r²SCAN+U run on SrCo₂V₂O₈ (I4₁cd), at 300 K finished: 3rd-order/2nd-order force ratio in percent for thermal displacements with classical statistics = 15, percent 4-phonon contribution to τ⁻¹ of heat-carrying phonons = 10, off-diagonal contribution to lattice thermal conductivity in percent = 39
r²SCAN+rVV10 run on YMgScSe₄ (Imma), at 300 K finished: 3rd-order/2nd-order force ratio in percent for thermal displacements with classical statistics = 20, percent 4-phonon contribution to τ⁻¹ of heat-carrying phonons = 9, off-diagonal contribution to lattice thermal conductivity in percent = 3
r²SCAN run on SmMoO₄F (P2₁/c), at 300 K finished: 3rd-order/2nd-order force ratio in percent for thermal displacements with classical statistics = 14, percent 4-phonon contribution to τ⁻¹ of heat-carrying phonons = 22, off-diagonal contribution to lattice thermal conductivity in percent = 17
r²SCAN run on Ti₂GaC MAX phase (P6₃/mmc), at 300 K finished: 3rd-order/2nd-order force ratio in percent for thermal displacements with classical statistics = 13, percent 4-phonon contribution to τ⁻¹ of heat-carrying phonons = 7, off-diagonal contribution to lattice thermal conductivity in percent = 0.00